First-principles data

When Ni3GaAl (C2/m) is calculated with DFT-HSE06, the calculated E_gap is 0.0 eV.
When Ba₃PtIn₂ (C2/c, #15) is calculated with DFT-r2SCAN, the volume per atom is 37 A^3/atom.